Computed values

formula; symmetry; case; method; result
SrAl2S4; I422; on the lattice of BaAl2S4; PBEsol+SOC; lowest ω_opt(Γ) (< 0 if imaginary) 54.52 cm-1
ScNb2Si (scandium niobium silicide); P4/mmm; on the lattice of ScNb2Al; r2SCAN meta-GGA; lowest ω_opt(Γ) (< 0 if imaginary) 129.1 cm-1
KYO2 (potassium yttrium oxide); P63/mmc; -; r2SCAN meta-GGA; "lowest ω_opt(Γ) (< 0 if imaginary) 53.78 cm-1; mean phonon thermal conductivity κ_ph at a temperature of 300 K 9.329 W m-1 K-1; κ_L (⊥ c, 300 K) 11.53 W m-1 K-1; c-axis phonon thermal conductivity κ_ph at T = 300 K 4.933 W m-1 K-1; isotropic average of the lattice thermal conductivity tensor at 300 K in the absence of isotopic disorder 9.406 W m-1 K-1"
Ba-Y-Li-Ag compound Ba2Y2LiAg3; I4mm; -1% uniaxial strain along [001]; DFT (PBEsol); lowest ω_opt(Γ) (< 0 if imaginary) 45.57 cm-1
HfZr2C3; P3m1; -; SevenNet-l3i5 (machine-learned potential); lowest ω_opt(Γ) (< 0 if imaginary) 74.07 cm-1
ZnSiN2; R3m; -; MACE-MPA-0 (machine-learned potential); lowest ω_opt(Γ) (< 0 if imaginary) 153.7 cm-1
Pb3CdS2Se2; R3m; +2.4% shear strain between [11-20] and [1-100]; DFT (PBEsol); lowest ω_opt(Γ) (< 0 if imaginary) 39.44 cm-1
BiSI; P3m1; -; DFT-LDA; lowest ω_opt(Γ) (< 0 if imaginary) 72.71 cm-1
Zn6S3Se2Te; P3m1; +1.5% biaxial strain in the (0001) plane; SevenNet-l3i5+D3(BJ) (machine-learned potential); lowest ω_opt(Γ) (< 0 if imaginary) 23.06 cm-1
Tl2YBiS4 (thallium yttrium bismuth sulfide); P2/m; -; DFT (PBEsol); lowest ω_opt(Γ) (< 0 if imaginary) 34.93 cm-1
ScCuSi (scandium copper silicide); P63/mmc; -0.8% biaxial strain in the (0001) plane; r2SCAN meta-GGA; lowest ω_opt(Γ) (< 0 if imaginary) -139.2 cm-1
MgIn2ZrN4; I-42m; -; r2SCAN+D3(BJ)-ATM; "lowest ω_opt(Γ) (< 0 if imaginary) 134.0 cm-1; average ε_∞ 6.081; long-wavelength refractive index n_∞ averaged over polarisation directions 2.466"